Calculated properties

## Pt₅SiAs (P4/mmm, tetragonal)
DFT (r2SCAN) results
remark: without LO-TO splitting
highest Γ-point phonon frequency: 231 cm⁻¹

## Sr₄O(SeO₃)Se₂ (Pm, monoclinic)
DFT (r2SCAN) results
remark: without LO-TO splitting
highest Γ-point phonon frequency: 714 cm⁻¹

## C₃₀H₁₂S₄ (P1̄, triclinic)
r2SCAN+D3(BJ) results
remark: without LO-TO splitting
highest Γ-point phonon frequency: 3262 cm⁻¹

## Ag₄Pt₄Bi (I4/mmm, tetragonal)
DFT-PBEsol results
remark: without LO-TO splitting
highest Γ-point phonon frequency: 166 cm⁻¹

## Ga₄NP₂Sb (P3m1, trigonal), uniaxial strain ε = -2% along [11̄00]
DFT (r2SCAN) results
remark: without LO-TO splitting
highest Γ-point phonon frequency: 603 cm⁻¹

## HfMo₂NbN₄ (Pmm2, orthorhombic)
DFT-PBEsol results
remark: without LO-TO splitting
highest Γ-point phonon frequency: 664 cm⁻¹

## Ba₃LaTa₃O₁₂ (R3m, rhombohedral)
DFT (r2SCAN) results
remark: has imaginary modes; without LO-TO splitting
highest Γ-point phonon frequency: 855 cm⁻¹

## LaRu₂SiAs (I4mm, tetragonal), +1% biaxial strain parallel to (001)
DFT-PBEsol results
remark: without LO-TO splitting
highest Γ-point phonon frequency: 367 cm⁻¹

## double perovskite LiLa₂MoO₆
r2SCAN+U results
remark: without LO-TO splitting
highest Γ-point phonon frequency: 715 cm⁻¹

## Pb2Mg2SnSe5 (R3m)
PET-MAD-S 1.6 (machine-learned potential) results
remark: without LO-TO splitting
highest Γ-point phonon frequency: 274 cm⁻¹

## V₄CN₃ (P2/m, monoclinic)
DFT-PBEsol results
remark: without LO-TO splitting
highest Γ-point phonon frequency: 767 cm⁻¹

## SrGaAs (Pnma, orthorhombic)
r2SCAN+rVV10 results
remark: without LO-TO splitting
highest Γ-point phonon frequency: 214 cm⁻¹

## BaMoN₃ (C2/m, monoclinic)
DFT (r2SCAN) results
remark: without LO-TO splitting
highest Γ-point phonon frequency: 1231 cm⁻¹

## YLaRu₂Sn₂ (P4mm, tetragonal)
MACE-MPA-0 (machine-learned potential) results
remark: without LO-TO splitting
highest Γ-point phonon frequency: 183 cm⁻¹

## ordered AlP₀.₅As₀.₅ (P3m1, trigonal), +2.4% biaxial strain parallel to (0001)
DFT (r2SCAN) results
remark: without LO-TO splitting
highest Γ-point phonon frequency: 410 cm⁻¹

## Ni5Al4Ge (P4/mmm)
MACE-MPA-0 (machine-learned potential) results
remark: without LO-TO splitting
highest Γ-point phonon frequency: 345 cm⁻¹